Computed values

rhombohedral Ga2LiCsBr6 (R3, no. 146) / r2SCAN+rVV10 / volume of the conventional unit cell (hexagonal axes): 1040 Å³ / number of formula units Z: 3
wurtzite CdS (P63mc) / MACE-MPA-0 (machine-learned potential) / volume of the conventional unit cell (Z = 2): 105.3 Å³ / volume per atom: 26.32 Å³